Computed values

Crystal; Symmetry; Functional; Average volume per atom [Å³ per atom]
RuFeNiMgO₆; R3, No. 146; r2SCAN+U; 10.2
BiIrS; P2₁3, No. 198; PET-OMat-S (machine-learned potential); 20.0